Q: What does SevenNet-l3i5+D3(BJ) (machine-learned potential) give for SnSiS4 in P-4m2?
A: The volume of the unit cell is 138.6 Å³ and the number of formula units Z is 1.

Task: estimate the r²SCAN result for Sr8Hf2TiGe5O24 in I41/amd.
Answer: unit cell volume (160 atoms) 1890 Å³ and volume per atom 11.81 Å³

Task: estimate the r²SCAN result for rhombohedral Fe₃OsY₂ in R3̄m.
Answer: volume of the conventional unit cell (hexagonal axes) 307.1 Å³ and number of atoms in the cell 18

Task: estimate the r²SCAN result for orthorhombic Au₂Zn in Immm.
Answer: unit cell volume (Z = 2) 97.62 Å³